DFT results

r2SCAN+rVV10 gives trigonal Na$_2$PdPtIn (space group P3m1) a unit cell volume (5 atoms) of 106.7 Å³ and a volume per atom of 21.34 Å³.